First-principles data

When the 119Sn Mössbauer spectrum of alpha-PbO2-type SnO2 (space group Pbcn) is calculated with r²SCAN, the δ(Sn) relative to CaSnO₃ or SnO₂ is 0.05 mm/s, the Sn quadrupole splitting is 0.24 mm/s, the Sn-site Vzz is -2.74 ×10²¹ V/m² and the asymmetry parameter of the electric field gradient at Sn is 0.66. When the Mössbauer signal from 119Sn nuclei in Zr₄AlSn (space group No. 97) is calculated with r²SCAN, the δ(Sn) relative to CaSnO₃ or SnO₂ is 1.67 mm/s, the Sn quadrupole splitting is -0.85 mm/s, the Sn-site Vzz is 10.3 ×10²¹ V/m² and the asymmetry parameter of the electric field gradient at Sn is 0.00. We ran r²SCAN+rVV10 on the Mössbauer signal from 119Sn nuclei in Ba₂SnSbSe₅ (space group No. 36) and found that its δ(Sn) relative to CaSnO₃ or SnO₂ is 2.38 mm/s, its Sn quadrupole splitting is 0.81 mm/s, its Sn-site Vzz is -8.63 ×10²¹ V/m² and its asymmetry parameter of the electric field gradient at Sn is 0.90. When the 119Sn Mössbauer spectrum of TiSn2 (space group I4/mcm) is calculated with r²SCAN, the δ(Sn) relative to CaSnO₃ or SnO₂ is 2.23 mm/s, the Sn quadrupole splitting is -2.85 mm/s, the Sn-site Vzz is 30.1 ×10²¹ V/m² and the asymmetry parameter of the electric field gradient at Sn is 0.96. We ran r²SCAN on the Mössbauer signal from 119Sn nuclei in SrAg₂SnS₄ (space group No. 23) and found that its δ(Sn) relative to CaSnO₃ or SnO₂ is 1.36 mm/s, its Sn quadrupole splitting is -0.05 mm/s, its Sn-site Vzz is 0.56 ×10²¹ V/m² and its asymmetry parameter of the electric field gradient at Sn is 0.10. When the Mössbauer signal from 119Sn nuclei in SnP₄O₁₂ (space group No. 60) is calculated with r²SCAN, the δ(Sn) relative to CaSnO₃ or SnO₂ is -0.29 mm/s, the Sn quadrupole splitting is 0.53 mm/s, the Sn-site Vzz is -5.81 ×10²¹ V/m² and the asymmetry parameter of the electric field gradient at Sn is 0.83. We ran r²SCAN on the Mössbauer signal from 119Sn nuclei in Ca₂SnGeN₄ (space group No. 31) and found that its δ(Sn) relative to CaSnO₃ or SnO₂ is 0.95 mm/s, its Sn quadrupole splitting is 0.56 mm/s, its Sn-site Vzz is -6.61 ×10²¹ V/m² and its asymmetry parameter of the electric field gradient at Sn is 0.41. We ran r²SCAN on the Mössbauer signal from 119Sn nuclei in Ba₂Au₆SnSi (space group No. 166) and found that its δ(Sn) relative to CaSnO₃ or SnO₂ is 1.62 mm/s, its Sn quadrupole splitting is -0.18 mm/s, its Sn-site Vzz is 2.22 ×10²¹ V/m² and its asymmetry parameter of the electric field gradient at Sn is 0.00. We ran r²SCAN on the Mössbauer signal from 119Sn nuclei in MgPdSn (space group No. 216) and found that its δ(Sn) relative to CaSnO₃ or SnO₂ is 1.85 mm/s and its Sn quadrupole splitting is 0.00 mm/s. When the 119Sn Mössbauer spectrum of Rb2SnCl6 (space group Fm-3m) is calculated with r²SCAN+rVV10, the δ(Sn) relative to CaSnO₃ or SnO₂ is 0.66 mm/s and the Sn quadrupole splitting is 0.00 mm/s. We ran r²SCAN on the 119Sn Mössbauer spectrum of Mn2SnS4 (space group Cmmm) and found that its δ(Sn) relative to CaSnO₃ or SnO₂ is 1.11 mm/s, its Sn quadrupole splitting is -0.09 mm/s, its Sn-site Vzz is 1.03 ×10²¹ V/m² and its asymmetry parameter of the electric field gradient at Sn is 0.50. We ran r²SCAN on the 119Sn Mössbauer spectrum of Ti2SnS (space group R3m) and found that its δ(Sn) relative to CaSnO₃ or SnO₂ is 2.00 mm/s, its Sn quadrupole splitting is 1.78 mm/s, its Sn-site Vzz is -21.5 ×10²¹ V/m² and its asymmetry parameter of the electric field gradient at Sn is 0.00. When the Mössbauer signal from 119Sn nuclei in La₃RuSn (space group No. 2) is calculated with r²SCAN, the δ(Sn) relative to CaSnO₃ or SnO₂ is 1.83 mm/s, the Sn quadrupole splitting is -0.50 mm/s, the Sn-site Vzz is 5.86 ×10²¹ V/m² and the asymmetry parameter of the electric field gradient at Sn is 0.39. When the Mössbauer signal from 119Sn nuclei in Rb₂HgSnTe₄ (space group No. 121) is calculated with r²SCAN+rVV10, the δ(Sn) relative to CaSnO₃ or SnO₂ is 1.84 mm/s, the Sn quadrupole splitting is 0.12 mm/s, the Sn-site Vzz is -1.48 ×10²¹ V/m² and the asymmetry parameter of the electric field gradient at Sn is 0.00. When the Mössbauer signal from 119Sn nuclei in YAuSnSeS₂ (space group No. 63) is calculated with r²SCAN+rVV10, the δ(Sn) relative to CaSnO₃ or SnO₂ is 3.45 mm/s, the Sn quadrupole splitting is -1.68 mm/s, the Sn-site Vzz is 20.2 ×10²¹ V/m² and the asymmetry parameter of the electric field gradient at Sn is 0.19. We ran r²SCAN on the Mössbauer signal from 119Sn nuclei in Li₂AgSnF₈ (space group No. 65) and found that its δ(Sn) relative to CaSnO₃ or SnO₂ is -0.28 mm/s, its Sn quadrupole splitting is 0.59 mm/s, its Sn-site Vzz is -6.52 ×10²¹ V/m² and its asymmetry parameter of the electric field gradient at Sn is 0.73.